Formula, Space group, Case, measured, Functional, Remark, Result
CoNiAg, I4mm, -, -, PBEsol+DMFT, -, Sommerfeld coefficient γ 102.69 mJ/(mol K²)
NbNi5, Cmmm, -, -, r2SCAN, -, E_hull 37 meV/atom; cohesive energy per atom 5.10 eV per atom; density of states at the Fermi energy 0.76 per eV per atom; unrenormalised electronic heat capacity coefficient 10.74 mJ/(mol K²); mass per unit volume 9.29 g/cm3
KEuZnS3, Cmcm, -, -, r2SCAN+rVV10, -, E_hull 49 meV/atom; cohesive energy per atom 3.92 eV per atom; density of states at the Fermi energy 0.41 per eV per atom; unrenormalised electronic heat capacity coefficient 5.88 mJ/(mol K²); mass per unit volume 3.92 g/cm3
Au4Al with Pt on 6 of 16 Au sites and Pb on 2 of 4 Al sites, -, -, -, r2SCAN, it fails the test of stability, relative volume change upon formation from the pure elements 0.69 %; formation energy relative to the pure elements -0.1712 eV/atom; energy above competing phases 0.1616 eV/atom
CuIn3As2Se2, P-4m2, -, -, r2SCAN, -, orientation-averaged linear thermal expansion coefficient α_L(300 K) 7.481 ppm/K; overall Grueneisen parameter (T = 300 K) 0.876; constant-pressure heat capacity at 300 K 191.92 J/(mol K); S at 298.15 K 314.00 J/(mol K)
YAu2Zn6, P4/mmm, -, -, r2SCAN, -, E_hull 55 meV/atom; cohesive energy per atom 2.53 eV per atom; density of states at the Fermi energy 0.35 per eV per atom; unrenormalised electronic heat capacity coefficient 7.47 mJ/(mol K²); mass per unit volume 9.52 g/cm3; formation enthalpy with spin-orbit coupling -0.345 eV per atom
Hg2GeSe4, I-4, -, -, r2SCAN+rVV10, -, vibrational contribution to the entropy at 50 K 64.4 J/(mol K); vibrational contribution to the entropy at 100 K 136.5 J/(mol K); vibrational contribution to the entropy at 200 K 238.0 J/(mol K); vibrational contribution to the entropy at 298 K 303.8 J/(mol K); vibrational contribution to the entropy at 600 K 422.8 J/(mol K); vibrational contribution to the entropy at 1000 K 511.7 J/(mol K)
beta-Sn, I41/amd, -, "standard entropy 51.6 J/(mol K) (white tin, 298 K)", r2SCAN, -, vibrational contribution to the entropy at 50 K 10.9 J/(mol K); vibrational contribution to the entropy at 100 K 24.2 J/(mol K); vibrational contribution to the entropy at 200 K 40.2 J/(mol K); vibrational contribution to the entropy at 298 K 50.0 J/(mol K); vibrational contribution to the entropy at 600 K 67.3 J/(mol K); vibrational contribution to the entropy at 1000 K 80.0 J/(mol K)
InAlBSb3, Cm, -, -, r2SCAN, -, min. optical phonon freq. at Γ (imag. as negative) 50.44 1/cm; orientation-averaged linear thermal expansion coefficient α_L(300 K) 5.242 ppm/K; overall Grueneisen parameter (T = 300 K) 0.686; constant-pressure heat capacity at 300 K 134.46 J/(mol K); S at 298.15 K 196.98 J/(mol K)
(001) α-iron disilicide surface (FeSi2), -, 10.2-Å-thick slab, -, PBEsol+DMFT, -, Sommerfeld coefficient γ 3.996 mJ/(mol K²)
Ca2Pt2Ge, C2/c, -, -, r2SCAN, -, E_hull 0.0 meV/atom; cohesive energy per atom 4.91 eV per atom; density of states at the Fermi energy 0.46 per eV per atom; unrenormalised electronic heat capacity coefficient 5.40 mJ/(mol K²); mass per unit volume 8.57 g/cm3; formation enthalpy with spin-orbit coupling -1.009 eV per atom
Ca3Mn2Cu2P4, P-3m1, -, -, r2SCAN, -, E_hull 0.0 meV/atom; cohesive energy per atom 4.09 eV per atom; density of states at the Fermi energy 0.03 per eV per atom; unrenormalised electronic heat capacity coefficient 0.8 mJ/(mol K²); mass per unit volume 3.87 g/cm3
K2Pu2Cl7, Cmmm, -, -, r2SCAN+U, -, E_hull 15 meV/atom; density of states at the Fermi energy 0.74 per eV per atom; unrenormalised electronic heat capacity coefficient 19.0 mJ/(mol K²); mass per unit volume 3.92 g/cm3; DOS(E_F) (with SOC) 0.80 per eV per atom
Ir2GeAs, Pmc21, -, -, r2SCAN, -, E_hull 45 meV/atom; cohesive energy per atom 5.58 eV per atom; density of states at the Fermi energy 0.16 per eV per atom; unrenormalised electronic heat capacity coefficient 1.52 mJ/(mol K²); mass per unit volume 14.02 g/cm3; formation enthalpy with spin-orbit coupling -0.301 eV per atom
TiCo5Pt4, P4/mmm, lattice parameters set to TiCo5Al4 values, -, PBEsol+DMFT, -, Sommerfeld coefficient γ 133.1 mJ/(mol K²)
(100) SrNi2Si surface, Pmmn, 4.0-Å-thick slab, -, PBEsol+DMFT, -, Sommerfeld coefficient γ 3.804 mJ/(mol K²)